Computed values

ordered Ta0.5Nb0.5W2 in P-3m1 / DFT (r2SCAN) / volume of the conventional unit cell (6 atoms) 98.77 Å³
Ca2Pd2AsP in Cm / DFT (PBEsol) / volume of the conventional unit cell 241.1 Å³ / number of formula units Z 2